When NaTl-type NaIn (+1.2% (001) biaxial strain) is calculated with MACE-MPA-0 (machine-learned potential), the elastic strain energy is 0.420 meV/atom and the ⟨σ∥⟩ (tension positive) is 0.220 GPa. When zinc-blende ZnSe (uniaxially strained by +2% along [111]) is calculated with DFT-PBE, the elastic strain energy is 3.187 meV/atom and the uniaxial stress σ (positive in tension) is 1.707 GPa. We ran PBE+D3(BJ) on As1 B2 N1 [No. 115] (+2% (100) biaxial strain) and found that its elastic strain energy is 11.51 meV/atom and its ⟨σ∥⟩ (tension positive) is 9.636 GPa. When wurtzite AlAs [No. 186] (-3% (0001) biaxial strain) is calculated with DFT-r2SCAN, the elastic strain energy is 24.22 meV/atom and the ⟨σ∥⟩ (tension positive) is -5.834 GPa. We ran HSE06+D3(BJ) on ordered Cd₀.₈Hg₀.₂S [No. 44] (+1% (001) biaxial strain) (remark: doubtful: it includes the strain energy of another functional's geometry) and found that its elastic strain energy is 0.493 meV/atom. We ran PET-MAD-S 1.6 (machine-learned potential) on Ba2 Cl1 Cu1 O2 [No. 166] (uniaxially strained by +1% along [0001]) and found that its elastic strain energy is 0.378 meV/atom and its uniaxial stress σ (positive in tension) is 0.481 GPa. When Al2 As3 B1 [No. 119] (-1.5% (110) biaxial strain) is calculated with PBEsol+D3(BJ), the elastic strain energy is 3.896 meV/atom and the ⟨σ∥⟩ (tension positive) is -2.208 GPa. We ran DFT (LDA) on B1 CaS (+0.8% (111) biaxial strain) and found that its elastic strain energy is 1.018 meV/atom and its ⟨σ∥⟩ (tension positive) is 0.988 GPa. When Ga3 Pt4 Zn3 [No. 10] (+0.8% (001) biaxial strain) is calculated with PET-OMAD-S (machine-learned potential), the elastic strain energy is 1.302 meV/atom and the ⟨σ∥⟩ (tension positive) is 1.590 GPa. We ran PET-OMat-S+D3(BJ) (machine-learned potential) on ordered Sc₀.₅In₀.₅N [No. 166] (+1.5% (0001) biaxial strain) and found that its elastic strain energy is 6.562 meV/atom and its ⟨σ∥⟩ (tension positive) is 5.831 GPa. When C3 Si2 Ti1 [No. 119] ((001) biaxial strain, ε∥ = +1%, ε⊥ = 0) is calculated with PET-OMAD-S (machine-learned potential), the elastic strain energy is 3.018 meV/atom and the ⟨σ∥⟩ (tension positive) is 4.226 GPa. We ran TPSS on rock-salt CaTe [Fm-3m] (-2% biaxial strain in the (111) plane) and found that its elastic strain energy is 5.953 meV/atom and its ⟨σ∥⟩ (tension positive) is -1.425 GPa.